First-principles data

When NiPdCuSn in I-4m2, tetragonal is calculated with r2SCAN, the energy above hull is 53 meV/atom, the cohesive energy is 4.19 eV/atom, the states at Fermi level is 0.42 per eV per atom, the unenhanced Sommerfeld coefficient is 3.92 mJ/(mol K²), the density is 10.17 g/cm³ and the formation energy with spin-orbit coupling is -0.210 eV/atom.